According to HSE06 with spin-orbit coupling, Ga2 S1 Si1 in I-42d has a difference between the direct and fundamental band gaps (HSE06+SOC) of 0.21 eV and a spin–orbit lowering of the HSE06 gap Eg of 0.02 eV.